With r2SCAN+rVV10, we obtain for CsPbAcSe3 (P21/m) an E<sub>hull</sub> of 95 meV per atom, a cohesive energy per atom of 4.17 eV atom⁻¹, a density ρ of 5.63 g/cm³ and a formation energy with SOC of -1.508 eV atom⁻¹. Calculations on Hg<sub>3</sub>BeSeTe<sub>3</sub> (Pmm2, no. 25) with PET-MAD-S 1.6+D3(BJ) (machine-learned potential) yield a bulk modulus K of 47 GPa. Calculations on the (10-10) surface of ScCu3Ga2 (P63/mmc) (7.2 Å film) with MACE-MPA-0 (machine-learned potential) yield a surface energy per unit area of 1.24 J/m². With r2SCAN + SOC, we obtain for Co<sub>2</sub>Rh<sub>7</sub> (P-31m, no. 162) an anisotropy constant K of 0.98 MJ/m³ and a magnetic anisotropy energy (MAE) of 0.37 meV per magnetic atom.